Simulation summary

anti-Ruddlesden-Popper Ca$_4$Sb$_2$O (space group I4/mmm); r²SCAN+rVV10 shifted to the HSE06 gap; n$_o$(589 nm): 3.30; refractive index n$_c$ at 589 nm: 3.12
KCa(CO$_3$)$_2$ (space group C2/c); r2SCAN; μ_0M_s: 0.085 T; spin polarization P at the Fermi energy: -100 %